DFT results

r2SCAN with HSE06 band edges predicts that a hydrogen interstitial (H_i) in ZnPdF6 in R-3, no. 148 has a transition level above valence band (+1/0) of 2.62 eV, a transition level below conduction band (+1/0) of 1.25 eV, a transition level above valence band (0/-1) of 3.13 eV and a transition level below conduction band (0/-1) of 0.74 eV.
hybrid DFT (HSE06) predicts that beryllium-site aluminum (Al_Be) in CuBeGaSe3 in Cm, no. 8 (remark: further charges may be stable) has a transition level above valence band (+1/0) of 1.77 eV and a transition level below conduction band (+1/0) of 0.02 eV.